First-principles data

With PET-OMat-S (machine-learned potential), we obtain for MnFeHfGa₂ (space group I-4m2, No. 119) a conventional cell volume of 154.2 Å³ and a number of atoms in the cell of 10.
With r2SCAN, we obtain for BiMn(AsO₄)₂ (space group Imm2, No. 44) a conventional cell volume of 303.8 Å³ and a number of atoms in the cell of 24.
With vdW-DF-cx, we obtain for SrTiNi2P2 (space group R3m) a conventional cell volume (hexagonal axes) of 306.1 Å³ and a number of atoms in the cell of 18.
With r2SCAN, we obtain for tetragonal yttrium digermanate a conventional cell volume of 576.4 Å³ and a number of formula units Z of 4.
Calculations on Pb₄CdS₃Se₂ (space group I4mm, No. 107) with r2SCAN yield a conventional cell volume (20 atoms) of 533.5 Å³.
Calculations on Lu₃Fe₅O₁₂ (space group Ia-3d, No. 230) with r2SCAN+U yield a conventional cell volume (160 atoms) of 1851 Å³ and a volume per atom of 11.57 Å³.
Calculations on Cr3AgN (space group P-4m2) with PBEsol yield a conventional cell volume of 59.04 Å³, a number of atoms in the cell of 5 and a volume per atom of 11.81 Å³.
Calculations on lanthanum metaborate (space group P2₁, No. 4) with r2SCAN yield a conventional cell volume of 177.4 Å³, a number of atoms in the cell of 20 and a volume per atom of 8.870 Å³.
With PBE+D3(BJ), we obtain for W₂Re₂S₇Se (space group Pm, No. 6) a conventional cell volume of 209.4 Å³, a number of formula units Z of 1 and a volume per atom of 17.45 Å³.
Calculations on Ti₃TaIn₂ (space group P4/mmm, No. 123) with r2SCAN yield a conventional cell volume of 111.1 Å³ and a number of formula units Z of 1.
Calculations on CdTi₂SnO₆ (space group R3, No. 146) with PBEsol yield a conventional cell volume (hexagonal axes) of 369.1 Å³, a number of formula units Z of 3 and a volume per atom of 12.30 Å³.
With SevenNet-l3i5 (machine-learned potential), we obtain for YbFe₂Ge₂ (space group I4/mmm, No. 139) a conventional cell volume (10 atoms) of 161.9 Å³.
With PBE+D3(BJ), we obtain for magnesium silicon nitride (space group R3m, No. 160) a conventional cell volume (hexagonal axes, 12 atoms) of 129.3 Å³ and a volume per atom of 10.78 Å³.
Calculations on ZrSn₂N₄ (space group Pm, No. 6) with PBE yield a conventional cell volume (14 atoms) of 241.3 Å³.
Calculations on RbFe₂Cl₆ (space group P312, No. 149) with r2SCAN+U yield a conventional cell volume (9 atoms) of 258.1 Å³.
With r2SCAN, we obtain for Ti2Fe2NiSi (space group Cmcm) a conventional cell volume of 305.8 Å³, a number of formula units Z of 4 and a volume per atom of 12.74 Å³.
Calculations on Tl2BrCl (space group Amm2) with r2SCAN+rVV10 yield a conventional cell volume (8 atoms) of 249.1 Å³.
With r2SCAN+rVV10, we obtain for La2ZnNiS6 (space group P21) a conventional cell volume of 406.6 Å³, a number of atoms in the cell of 20 and a volume per atom of 20.33 Å³.
Calculations on SrVSi2O6 (space group C2/c) with r2SCAN+U yield a conventional cell volume (Z = 4) of 474.0 Å³ and a volume per atom of 11.85 Å³.
Calculations on zinc-blende muriate of potash with r2SCAN+rVV10 yield a conventional cell volume (Z = 4) of 337.6 Å³ and a volume per atom of 42.20 Å³.
With r2SCAN+rVV10, we obtain for TiRuAs (space group P31m, No. 157) a conventional cell volume of 133.5 Å³, a number of formula units Z of 3 and a volume per atom of 14.83 Å³.
Calculations on GeAs2Te (space group R3m) with r2SCAN+rVV10 yield a conventional cell volume (hexagonal axes) of 299.6 Å³ and a number of atoms in the cell of 12.
Calculations on PdPtNi₂Si₄ (space group Pm, No. 6) with PBEsol yield a conventional cell volume of 106.8 Å³ and a number of formula units Z of 1.
With r2SCAN, we obtain for K₄CaSi₃O₉ (space group Ama2, No. 40) a conventional cell volume of 997.6 Å³ and a number of atoms in the cell of 68.